Computed values

[HSE06@PBE] trigonal AlBNP (P3m1), -0.5% uniaxial strain along [11-20]: calculated smallest direct gap = 2.148 eV
[r²SCAN] tetragonal NiSi3P4 (I-42m): calculated smallest direct gap = 0.624 eV